Task: estimate the DFT (r2SCAN) result for AgAl2Ga [R-3m].
Answer: nearest neighbours (Ga–Al) 2.74 Å and nearest neighbours (Ag–Al) 2.76 Å